DFT results

According to optB88-vdW, Hf2Ni3Si4 (Cmce) has a cell volume (Z = 4) of 491.4 Å³.
According to HSE06, Cs2Pt4SeS5 (Cm) has a cell volume of 637.4 Å³ and a number of formula units Z of 2.